tetragonal Au$_{3}$NaTe$_{4}$Zr (P$\bar{4}$2m, No. 111) by vdW-DF3-opt2 -> unit-cell volume (9 atoms) 272.9 Å³
tetragonal Te$_{2}$Zr$_{3}$ (I4/mmm, No. 139) by optPBE-vdW -> cell volume V 265.0 Å³, number of formula units Z 2
monoclinic BaO$_{6}$Ta$_{2}$ (C2/m, No. 12) by SevenNet-l3i5 (machine-learned potential) -> cell volume (Z = 2) 290.8 Å³
Sb2O3 (P-421c) by MS2 -> unit cell volume 322.3 Å³, number of atoms in the cell 20